crystal & symmetry & functional & energy above hull [meV/atom] & cohesive energy [eV/atom] & states at Fermi level [per eV per atom] & unenhanced Sommerfeld coefficient [mJ/(mol K²)] & density [g/cm³] & formation energy with spin-orbit coupling [eV/atom] \\
\hline
hexagonal Pt2ZrAl & P6_3/mmc & DFT (r2SCAN) & 0.0 & 6.40 & 0.57 & 5.36 & 12.3 & -1.226 \\